Computed values

* Al2TeO6 in P321: r2SCAN meta-GGA elastic tensor component C11 409 GPa, elastic tensor component C12 140 GPa, elastic tensor component C13 127 GPa, elastic tensor component C33 315 GPa, elastic tensor component C44 137 GPa, elastic tensor component C14 7.5 GPa
* tetragonal CrMoN in No. 129: MACE-MPA-0 (machine-learned potential) (remark: without LO-TO splitting) maximum zone-center phonon frequency (no LO-TO splitting) 518 cm-1
* trigonal Cl6InNaZn in No. 163: r2SCAN+rVV10 zz component of the Na electric-field-gradient tensor in its principal axis system -0.145 ×10²¹ V/m², asymmetry parameter η of the Na EFG tensor 0.00, Na quadrupolar coupling constant CQ (absolute value) 0.366 MHz, frequency of the uppermost Na NQR line 0.183 MHz, zz component of the Zn electric-field-gradient tensor in its principal axis system 0.052 ×10²¹ V/m², asymmetry parameter η of the Zn EFG tensor 0.00
* post-aragonite BaCO3, F_O, site 4e at 0.25 0.55 0.63, in the growth that favours it most: r2SCAN with HSE06 band edges (remark: further charges may be stable) midgap formation energy 2.31 eV
* antiperovskite CMgNi3: r2SCAN+D3 E_form -0.12 eV atom⁻¹
* monoclinic Cu10S13Te4 in No. 8, N_S, site 2a at 0.96 0 0.22, in the growth that favours it most: r2SCAN with HSE06 band edges (remark: further charges may be stable) midgap formation energy 3.27 eV
* Fe2NiGa in I4/mmm: r2SCAN meta-GGA reflectance trough wavelength 390 nm, reflectivity at the dip wavelength 44 %
* monoclinic NaO6OsPr2 in No. 14: r2SCAN meta-GGA (remark: without LO-TO splitting) maximum zone-center phonon frequency (no LO-TO splitting) 704 cm-1
* monoclinic ClO4STlZn in No. 14: r2SCAN meta-GGA (remark: without LO-TO splitting) maximum zone-center phonon frequency (no LO-TO splitting) 1202 cm-1
* Zr3Ti2Mn3 in P6/mmm: r2SCAN meta-GGA calculated density 6.23 g/cm3, signed distance to the hull of all other phases (positive above) 15 meV/atom, cohesion energy 4.60 eV atom⁻¹, D(EF) 0.90 per eV per atom
* monoclinic C2H2N10Rb2 in No. 14: r2SCAN+rVV10 bulk-to-shear modulus ratio 2.33, speed of longitudinal sound waves 3.66 km s⁻¹, transverse speed of sound 1.91 km s⁻¹, average sound velocity 2.14 km s⁻¹, Debye temperature TD 274 K, minimum lattice contribution to the thermal conductivity 0.77 W m⁻¹ K⁻¹
* orthorhombic AgBr6LiU in No. 34: r2SCAN+U nearest-neighbour Li–Br distance 2.75 angstrom, nearest-neighbour U–Br distance 2.79 angstrom, nearest-neighbour Ag–Br distance 2.84 angstrom